{"compound": "BaHfN2", "space_group": "No. 129", "method": "r²SCAN", "electronic permittivity by r2SCAN": 6.52}
{"compound": "Mg2Zn3SeS4", "space_group": "No. 119", "method": "r²SCAN", "highest polar longitudinal frequency [cm-1]": 406}
{"compound": "Pb3CGe2", "space_group": "No. 119", "method": "r²SCAN", "volume [Å³/atom]": 27.2}
{"compound": "wittichenite-type Cu3SbS3", "method": "r2SCAN shifted to the HSE06 gap", "calculated onset above band gap [eV]": 0.31, "onset of direct absorption at 10 per μm [eV]": 2.74, "direct absorption at 589 nm [per μm]": 0.00, "efficiency of an ideal solar cell 0.5 μm thick by direct absorption [%]": 14.4}
{"compound": "Mg2SiO4", "space_group": "No. 164", "method": "r2SCAN + spin-orbit coupling", "valence spin splitting [meV]": 0.00, "valence spin splitting coefficient α [eV Å]": 0.00, "conduction spin splitting [meV]": 0.00, "conduction spin splitting coefficient α [eV Å]": 0.00}
{"compound": "IrGaS", "space_group": "Pmn21", "method": "r²SCAN", "remark": "without LO-TO splitting", "highest zone-center phonon frequency [cm-1]": 419}
{"compound": "Cu6Zn8Ga", "space_group": "No. 148", "method": "r²SCAN", "field gradient Vzz (Cu) [×10²¹ V/m²]": -1.41, "field gradient's asymmetry (Cu)": 0.22, "quadrupole coupling size (Cu) [MHz]": 7.49, "highest NQR line (Cu) [MHz]": 3.78, "field gradient Vzz (Ga) [×10²¹ V/m²]": 12.8, "field gradient's asymmetry (Ga)": 0.00}
{"compound": "KNbWO6", "space_group": "Ima2", "method": "r²SCAN", "r2SCAN gap without the coupling [eV]": 3.68}
{"compound": "MgTe", "space_group": "No. 225", "system": "biaxially strained by +1% in the (001) plane", "method": "HSE06", "calculated band gap [eV]": 0.94, "experiment": "unstrained MgTe (zincblende, F-43m): band gap 3.4 eV (direct, low temperature)"}
{"compound": "La3Cu3Bi4", "space_group": "I-43d", "system": "O on Bi's site, in the growth that favours it most", "method": "r2SCAN+rVV10 with HSE06 band edges", "formation energy with Fermi level at valence band top (charge +1) [eV]": 3.82, "formation energy with Fermi level at valence band top (charge 0) [eV]": 3.90, "formation energy with Fermi level at valence band top (charge -1) [eV]": 4.52, "formation energy with Fermi level at valence band top (charge -2) [eV]": 5.24, "formation energy with Fermi level at valence band top (charge -3) [eV]": 6.25}
{"compound": "CaVSiO5", "space_group": "No. 15", "method": "r2SCAN+U", "nearest neighbours (Si–O) [Å]": 1.63, "nearest neighbours (V–O) [Å]": 1.81, "nearest neighbours (Ca–O) [Å]": 2.32}
{"compound": "(110) Cu2HgSiSe3S surface", "space_group": "No. 8", "system": "half a plane of Hg termination above Se, from the bulk band edges", "method": "HSE06", "surface ionization energy [eV]": 5.23}
{"compound": "In2HfF6", "space_group": "No. 164", "method": "r2SCAN+rVV10", "distance to the next valence band [eV]": 0.73}
{"compound": "Sn3Si5", "space_group": "R3m", "system": "at 8 GPa", "method": "PBEsol", "density of states within about 0.2 eV of the Fermi level [states/eV per atom]": 0.074}
{"compound": "BaSn2BrF5", "space_group": "P4/nmm", "method": "HSE06", "calculated band gap [eV]": 3.47}
{"compound": "Ba2GeAs2", "space_group": "No. 14", "system": "at T = 600 K", "method": "r2SCAN+rVV10", "lattice thermal conductivity [W/(m K)]": 0.94, "isotopically pure lattice thermal conductivity [W/(m K)]": 0.94, "lattice thermal conductivity in 100 nm grains [W/(m K)]": 0.78, "lattice thermal diffusivity [mm²/s]": 0.71, "isochoric heat capacity [MJ/(m³ K)]": 1.32, "heat capacity weighted anharmonic linewidth percent of frequency": 3.2}